Simulation summary

ZnVO3 [Cmcm, No. 63] by r²SCAN+U shifted to the HSE06 gap -> absorption threshold for vertical transitions at α = 1 μm⁻¹ 4.14 eV, theoretical absorption onset relative to the band gap 0.25 eV, absorption threshold for vertical transitions at α = 10 μm⁻¹ 4.30 eV, direct-transition absorption coefficient α(589 nm) 0.00 per μm, ideal solar conversion efficiency of a 0.5 micron thick PV cell without phonon-assisted absorption 0.0 %
Ba2SrAg3Bi4 [P-4m2, No. 115] by r²SCAN+rVV10 -> N(EF) including spin-orbit coupling 0.17 per eV per atom